{"compound": "ZrNi4Ru", "space_group": "F-43m", "method": "r2SCAN + spin-orbit coupling", "orbital moments (spins along a, Zr) [μB]": -0.005, "orbital moments (spins along a, Ni) [μB]": 0.032, "orbital moments (spins along a, Ru) [μB]": 0.063}
{"compound": "Ti2VPd9", "space_group": "P4/mmm", "method": "r2SCAN + spin-orbit coupling", "orbital moments (spins along c, Ti) [μB]": 0.003, "orbital moments (spins along a, Ti) [μB]": 0.003, "orbital moments (spins along a, V) [μB]": -0.022}
{"compound": "orthorhombic Mo₂FePt", "space_group": "Pmmm, No. 47", "method": "r2SCAN + spin-orbit coupling", "orbital moments (spins along c, Fe) [μB]": 0.077}